With r2SCAN meta-GGA, we obtain for TaNb2Zn [P4mm] a width of the photon-energy range with hyperbolic dispersion of 0.00 eV and a mean imaginary dielectric constant ε₂ due to interband transitions at wavelengths of 800 to 2500 nm of 43.
Calculations on O9YZr4 [P1, no. 1] with a test of r2SCAN's magnetic order (no splitting calculated) (remark: not an altermagnet) yield an average altermagnetic spin splitting (HSE06) of 0.000 eV.